Simulation summary

At the r²SCAN level, Sc3Rh2Ag in P4/mmm shows an E above hull of 4 meV atom⁻¹, a cohesion energy of 5.11 eV/atom, a density of states at the Fermi level of 0.48 per eV per atom, an unrenormalized Sommerfeld coefficient γ$_0$ of 6.72 mJ/(mol K²) and a mass density of 7.02 g cm⁻³.

At the PBEsol+DMFT level, La$_2$Rh$_4$NiAs$_3$ in P$\bar{4}$m2, No. 115 shows a γ of 20.45 mJ/(mol K²).

At the r²SCAN level, amorphous Ni61Si39 (remark: a learned potential made the glass) shows a vibrational entropy at room temperature of 3.18 k_B per atom and a zero-point vibrational energy of 44.2 meV atom⁻¹.

According to PBEsol+DMFT, NbPt3 in Pm-3m has a γ of 17.748 mJ/(mol K²).

According to r²SCAN, Sm$_2$SCl$_4$ in C2/c, No. 15 has a S$_{vib}$(50 K) of 30.1 J/(mol K), a S$_{vib}$(100 K) of 88.9 J/(mol K), a S$_{vib}$(200 K) of 183.4 J/(mol K), a S$_{vib}$(298 K) of 247.1 J/(mol K), a S$_{vib}$(600 K) of 365.4 J/(mol K) and a S$_{vib}$(1000 K) of 453.6 J/(mol K).

At the r²SCAN+rVV10 level, C$_4$H$_6$O$_7$Sr in P2$_1$, No. 4 shows a heat capacity C$_v$ at 50 K of 45 J/(mol K), a heat capacity C$_v$ at 100 K of 99 J/(mol K), a heat capacity C$_v$ at 200 K of 164 J/(mol K), a heat capacity C$_v$ at 298 K of 211 J/(mol K), a heat capacity C$_v$ at 600 K of 308 J/(mol K) and a heat capacity C$_v$ at 1000 K of 367 J/(mol K).

At the r²SCAN level, Ag5Al in P2/m shows an E above hull of 34 meV atom⁻¹, a cohesion energy of 3.01 eV/atom, a density of states at the Fermi level of 0.26 per eV per atom, an unrenormalized Sommerfeld coefficient γ$_0$ of 3.72 mJ/(mol K²) and a mass density of 9.27 g cm⁻³.

At the r²SCAN+rVV10 level, a-Ge–Te–S (32 at.% Ge, 35 at.% Te and 33 at.% S) (remark: a learned potential made the glass) shows a vibrational entropy at room temperature of 4.69 k_B per atom and a zero-point vibrational energy of 30.8 meV atom⁻¹.